First-principles data

Formula & Symmetry & Theory & Result \\
\hline
WRh2Ir & Ama2 & DFT-r2SCAN & mean Bader basin volume V_Bader of W 12.7 Å^3; mean Bader basin volume V_Bader of Rh 14.1 Å^3; mean Bader basin volume V_Bader of Ir 15.9 Å^3 \\
Ni9AlSn2 & P4/mmm & DFT-r2SCAN & mean Bader basin volume V_Bader of Ni 12.2 Å^3; mean Bader basin volume V_Bader of Al 5.2 Å^3; mean Bader basin volume V_Bader of Sn 14.6 Å^3 \\
SrPtBi3 & Pmn2_1 & r2SCAN+rVV10 & mean Bader basin volume V_Bader of Sr 21.1 Å^3; mean Bader basin volume V_Bader of Pt 27.4 Å^3; mean Bader basin volume V_Bader of Bi 33.5 Å^3 \\
Sc2Ni2Si3 & Cmcm & DFT-r2SCAN & mean Bader basin volume V_Bader of Sc 10.7 Å^3; mean Bader basin volume V_Bader of Ni 13.7 Å^3; mean Bader basin volume V_Bader of Si 17.9 Å^3 \\
LaCu4Au8 & I4/mmm & DFT-r2SCAN & mean Bader basin volume V_Bader of La 19.8 Å^3; mean Bader basin volume V_Bader of Cu 11.5 Å^3; mean Bader basin volume V_Bader of Au 19.4 Å^3 \\
TlInP2Se6 & P-1 & r2SCAN+rVV10 & mean Bader basin volume V_Bader of Tl 32.4 Å^3; mean Bader basin volume V_Bader of In 17.1 Å^3; mean Bader basin volume V_Bader of P 14.9 Å^3; mean Bader basin volume V_Bader of Se 31.2 Å^3 \\
AlSb2O6 & P321 & DFT-r2SCAN & mean Bader basin volume V_Bader of Al 3.2 Å^3; mean Bader basin volume V_Bader of Sb 10.6 Å^3; mean Bader basin volume V_Bader of O 12.6 Å^3 \\
Ni4GaAl3 & P4/mmm & DFT-r2SCAN & mean Bader basin volume V_Bader of Ni 16.2 Å^3; mean Bader basin volume V_Bader of Ga 11.9 Å^3; mean Bader basin volume V_Bader of Al 5.8 Å^3 \\